Q: What does HSE06+D3 give for Ta2AlC MAX phase [P63/mmc, No. 194]?
A: The formation energy is -0.7 eV/atom.